DFT results

| Compound | Symmetry | System | Method | Remark | Result |
|---|---|---|---|---|---|
| triclinic C₁₂H₈N₂O₄ | #2 | under 2 GPa | LDA | doubtful | hole conductivity effective mass (directional harmonic mean) 5.448 m_e |
| triclinic In₂Se₅S | #1 | - | optB86b-vdW | doubtful | hole conductivity effective mass (directional harmonic mean) 0.892 m_e |
| B2Cl3I3 | P-6 | - | optPBE-vdW | doubtful | hole conductivity effective mass (directional harmonic mean) 1.913 m_e |
| tetragonal Ba₃InO₄F | #140 | - | vdW-DF3-opt2 | doubtful | hole conductivity effective mass (directional harmonic mean) 2.364 m_e |
| tetragonal Nb₂CoIrSi₂ | #115 | - | HLE17 | - | hole conductivity effective mass (directional harmonic mean) 0.404 m_e |
| trigonal NaLiZnS₂ | #156 | (0001) plane strained biaxially by +0.75% | BLYP+D3 | - | hole conductivity effective mass (directional harmonic mean) 0.757 m_e; strain energy 0.834 meV atom⁻¹; mean in-plane stress σ_∥ (positive = tensile) 0.911 GPa |
| cubic Cs₂SiH₆ | #225 | uniaxial [001] strain of +2% | MS2 | doubtful | hole conductivity effective mass (directional harmonic mean) 2.098 m_e |
| orthorhombic CsRb₂NaF₄ | #44 | - | HSE06 | doubtful | hole conductivity effective mass (directional harmonic mean) 4.162 m_e |
| rhombohedral SrPdH₆ | #166 | - | WC | - | hole conductivity effective mass (directional harmonic mean) 0.377 m_e |
| monoclinic C₁₂H₁₂S₄ | #14 | under 2 GPa | r²SCAN+D4 | - | hole conductivity effective mass (directional harmonic mean) 0.704 m_e |
| trigonal LiYSTe | #156 | - | PBEsol | - | hole conductivity effective mass (directional harmonic mean) 0.358 m_e; shear modulus (VRH average) 15.13 GPa; Young's modulus (Voigt–Reuss–Hill average) 40.46 GPa; single-crystal elastic constant C11 82.19 GPa; single-crystal elastic constant C12 28.95 GPa |
| rhombohedral TlScF₆ | #148 | - | PBEsol | doubtful | hole conductivity effective mass (directional harmonic mean) 2.532 m_e |